Calculated properties

Within r²SCAN+rVV10, NbSiCl8 (C2/m) is found to have a unit cell volume of 1042 Å³ and a number of atoms in the cell of 40.